Compound	Symmetry	Theory	Remark	Result
Hf₃Co₄Ge₄	#71	PBEsol	-	unit cell volume 314.4 Å³; number of formula units Z 2; volume per atom 14.29 Å³
La₂PdPtIn₂Ga₄	#21	MS-PBEl	-	cell volume 417.1 Å³; number of formula units Z 2; volume per atom 20.86 Å³
ordered AgAsS₁.₅Se₁.₅	#8	LDA	-	cell volume (20 atoms) 418.8 Å³
ZnSc₄As₄S	#160	r2SCAN+rVV10	-	unit cell volume (hexagonal axes) 791.3 Å³; number of formula units Z 3
Ru2Pd3Sb5	Pmn21	r2SCAN+rVV10	-	unit cell volume 778.0 Å³; number of formula units Z 4
CuPt-ordered In2SbAs	R3m	PET-MAD-S 1.6 (machine-learned potential)	-	volume of the conventional unit cell (hexagonal axes) 379.0 Å³; number of atoms in the cell 12
antifluorite K₂PtCl₆	-	PBEsol	-	cell volume V 915.9 Å³; number of atoms in the cell 36
Sc₄AlInN₆	#5	PET-OMat-S (machine-learned potential)	-	unit cell volume 271.2 Å³; number of formula units Z 2
VSBr	#119	r2SCAN	-	cell volume V (Z = 8) 529.4 Å³
TlTi₅Se₈	#12	LDA	-	unit cell volume 554.7 Å³; number of atoms in the cell 28; volume per atom 19.81 Å³
RbVI₆	#12	r2SCAN	doubtful: it relaxed to a cell whose proportions differ from the given one's by over 8%	conventional cell volume (16 atoms) 680.9 Å³
B2 NiMn	-	PET-OMat-S (machine-learned potential)	-	unit cell volume (Z = 1) 24.71 Å³
La₄AuGa₁₂	#229	r2SCAN	-	unit cell volume 711.6 Å³; number of atoms in the cell 34; volume per atom 20.93 Å³
cubic perovskite PbTiO₃	-	PBE	-	conventional cell volume (5 atoms) 62.51 Å³
CoZn3	P63/mmc	r2SCAN	-	cell volume 102.4 Å³; number of formula units Z 2
ZnPd(CN)₄	#132	r2SCAN	-	volume of the conventional unit cell 387.4 Å³; number of formula units Z 2; volume per atom 19.37 Å³
AlSb	-	r2SCAN	-	cell volume V (8 atoms) 236.4 Å³; volume per atom 29.55 Å³
Sn	#63	HSE06	-	unit cell volume (24 atoms) 909.8 Å³
KTi₂F₇	#10	r2SCAN+U	-	cell volume V (10 atoms) 133.2 Å³; volume per atom 13.32 Å³
PbSi₂O₆	#136	r2SCAN+rVV10	-	cell volume V (18 atoms) 171.9 Å³; volume per atom 9.550 Å³
TmAg₂SbS₄	#3	r2SCAN	-	unit cell volume 176.5 Å³; number of atoms in the cell 8; volume per atom 22.06 Å³
In2Al3As4Sb	R3m	PBEsol	-	unit cell volume (hexagonal axes) 784.8 Å³; number of formula units Z 3
YCo₄Si₂	#136	r2SCAN	-	conventional cell volume 186.8 Å³; number of atoms in the cell 14
C15 ZrZn2	Fd-3m	MACE-MPA-0 (machine-learned potential)	-	cell volume 400.7 Å³; number of atoms in the cell 24